Formula & Symmetry & Method & Result \\
\hline
Hf2 Rh1 Si2 & P4/mbm, No. 127 & DFT (r2SCAN) & unscreened Drude plasma frequency ħω_p 2.37 eV; minimum unscreened ħω_p over polarizations 1.66 eV; lowest bulk plasmon energy 19.69 eV; solar absorptance at zero transmittance 50 %; fraction of daylight transmitted by a 10-nm-thick film 21 %; bandwidth of hyperbolic dispersion 0.03 eV \\
Ag6 Y1 Zn6 & Immm, No. 71 & DFT (r2SCAN) & unscreened Drude plasma frequency ħω_p 5.08 eV; minimum unscreened ħω_p over polarizations 4.84 eV; lowest bulk plasmon energy 8.58 eV; localized surface plasmon resonance quality factor −ε$_{1}$/ε$_{2}$ at 633 nm 1.2; solar absorptance at zero transmittance 24 %; fraction of daylight transmitted by a 10-nm-thick film 31 % \\
La3 Rh1 Te2 & I4/mmm, No. 139 & r2SCAN+rVV10 & unscreened Drude plasma frequency ħω_p 2.90 eV; minimum unscreened ħω_p over polarizations 1.45 eV; lowest bulk plasmon energy 1.26 eV; width of the transparency window above the plasmon 0.00 eV; solar absorptance at zero transmittance 66 %; fraction of daylight transmitted by a 10-nm-thick film 57 % \\
Al4 Ga4 Zn1 & I4/mmm, No. 139 & DFT (r2SCAN) & unscreened Drude plasma frequency ħω_p 10.74 eV; minimum unscreened ħω_p over polarizations 10.52 eV; lowest bulk plasmon energy 14.61 eV; localized surface plasmon resonance quality factor −ε$_{1}$/ε$_{2}$ at 633 nm 2.7; solar absorptance at zero transmittance 8 %; fraction of daylight transmitted by a 10-nm-thick film 8 % \\